Calculated properties

1. cubic V4MoSc (F-43m, #216): HSE E_form 0.16 eV per atom
2. rhombohedral GdLa4Se5 (R-3m, #166): r²SCAN+rVV10 Vzz(Gd) 1.40 ×10²¹ V/m², ηQ(Gd) 0.40, magnitude of e²qQ/h at the Gd site 43.0 MHz, maximum gadolinium nuclear quadrupole resonance (NQR) frequency 22.1 MHz
3. monoclinic ScCuSrS3 (C2/m, #12): r²SCAN ⟨q_Bader⟩(Sr) 1.52 e, ⟨q_Bader⟩(Cu) 0.49 e, ⟨q_Bader⟩(Sc) 1.87 e, ⟨q_Bader⟩(S) -1.29 e
4. LaMnO4 (I41/amd): r²SCAN+U highest phonon frequency ω_max 897 1/cm, highest LO phonon frequency at Γ 890 1/cm, DOS-weighted average phonon frequency ωav 353 1/cm, equivalent Debye temperature for the first phonon frequency moment 677 K, largest phonon band gap 275 1/cm, vibrational zero-point energy 65.7 meV per atom
5. monoclinic PbP7 (P2_1/c, #14): r²SCAN Vzz(Pb) -22.0 ×10²¹ V/m², ηQ(Pb) 0.03
6. tetragonal Ni4ScP3 (P4/mmm, #123): r²SCAN middle principal plasma frequency normalised by the highest 1, solar-weighted absorptance of a planar surface 46 %, T_vis (daylight, 10 nm thick film) 30 %, −Re(ε)/Im(ε) at a wavelength of 633 nm 0.00, reflectivity R(λ = 633 nm) 43 %, polarization contrast in reflectance at 633 nm 9 points
7. rhombohedral NiCo2Y (R-3m, #166): r²SCAN shear modulus μ 49.8 GPa, tensile modulus 133 GPa, Poisson ratio 0.33, calculated density 7.65 g/cm3, K 130 GPa, universal anisotropy index (5G_V/GR + KV/KR − 6) 0.40
8. tetragonal SnY5Se4 (I4/m, #87): r²SCAN+rVV10 number of electrons in occupied 4d states per Y atom 2.1, number of electrons in occupied 5s states per Sn atom 1.3, occupied Sn 5s band centre relative to EF -7.96 eV, number of electrons in occupied 5p states per Sn atom 3.2, occupied Sn 5p band centre relative to EF -2.19 eV, number of electrons in occupied 4p states per Se atom 4.6
9. monoclinic LaAgCsBr5 (C2/c, #15): r²SCAN+rVV10 E_hull 86 meV per atom, cohesive energy of the solid 3.66 eV per atom, calculated density 4.22 g/cm3
10. orthorhombic Rb2SeO4 (Pnma, #62): r²SCAN E_form -1.55 eV per atom [experimental value: formation enthalpy = -1124 kJ/mol, or -1.664 eV/atom (orthorhombic, 298 K)]
11. orthorhombic SnGa6Zn3 (Cmc2_1, #36), 119Sn Mössbauer resonance: r²SCAN δ(Sn) relative to CaSnO3 or SnO2 2.53 mm/s, quadrupolar splitting for Sn 0.98 mm/s, Vzz(Sn) -10.8 ×10²¹ V/m², ηQ(Sn) 0.75
12. hexagonal InFeO3 (P63/mmc), at 12 GPa: r²SCAN (remark: not the ground state) magnetic moment 0.99 Bohr magnetons per atom
13. tetragonal Ga4IrRh3Ca2 (P-4m2, #115): r²SCAN number of electrons in occupied 4p states per Ga atom 2.2, occupied Ga 4p band centre relative to EF -3.07 eV
14. MnCo3B2 (Fmm2): DFT-LDA magnetic moment 0.94 Bohr magnetons per atom
15. tetragonal Au4MgSr2Si3 (P-4m2, #115): r²SCAN (remark: metallic, and in good metals electrons carry most of the heat) ratio of bulk modulus to shear modulus 2.38, longitudinal acoustic velocity 3.95 km/s, shear sound velocity 2.05 km/s, mean sound speed 2.30 km/s, Debye temperature (ΘD) 250 K, glass limit of κ_lat 0.60 W/(m·K)
16. monoclinic Au2MgF12 (C2/c, #15): r²SCAN E_hull 0.0 meV per atom, cohesive energy of the solid 2.86 eV per atom, calculated density 5.51 g/cm3, energy of formation including the spin-orbit interaction -1.621 eV per atom